MEAM (force field) predicts that Cr3Si-type V3Pt has a unit cell volume (Z = 2) of 112.1 Å³ and a volume per atom of 14.01 Å³.

r2SCAN gives topaz (Al2SiO4F2) a unit cell volume (36 atoms) of 343.4 Å³ and a volume per atom of 9.540 Å³.

PBEsol gives SrMgTi2O6 (Fm-3m) a unit cell volume of 458.4 Å³ and a number of atoms in the cell of 40.

r2SCAN gives LaCuAl2Ga (#42) a conventional cell volume (20 atoms) of 385.7 Å³.

r2SCAN gives Ag6Ge2O7 (P21) a cell volume V of 872.2 Å³ and a number of formula units Z of 4.

r²SCAN+rVV10 gives Cs3Nb9Sb7 (#38) a conventional cell volume (Z = 2) of 1040 Å³.

r2SCAN predicts that Gd2In (P63/mmc) has a cell volume (6 atoms) of 173.2 Å³.

r2SCAN gives Sc3Sb2Te (#164) a unit cell volume (Z = 1) of 153.2 Å³.

r2SCAN predicts that Li5Pt2 (#166) has a unit cell volume (hexagonal axes, Z = 3) of 288.1 Å³ and a volume per atom of 13.72 Å³.

PBE predicts that EuCr2Si2B (#123) has a conventional cell volume of 87.48 Å³ and a number of formula units Z of 1.

PBEsol gives Ba4Si3O10 (I4/mmm) a volume of the conventional unit cell of 406.5 Å³ and a number of atoms in the cell of 34.

HSE06 gives Mg3SnTe4 (#123) a unit cell volume (Z = 1) of 222.0 Å³.